Crystal & Symmetry & Functional & Result \\
\hline
Sr$_3$Zn$_3$Ga$_8$ & Immm & r²SCAN & dip position in the reflection spectrum 630 nm; dip reflectivity R$_{dip}$ 61 % \\
Cu2CrS4 & P-42m & r2SCAN and r2SCAN+rVV10 & highest longitudinal-optic (LO) polar mode frequency 491 cm^-1 \\
PdPtCu$_3$ & C2/m & r²SCAN & color coordinate L* 84; CIELAB red-green coordinate a* 0.00; yellowness (b*) 5; chroma in the CIE L*a*b* colour space 5 \\
BaMgBiF & P4/nmm & PBEsol & formation energy from the elements -1.90 eV/atom \\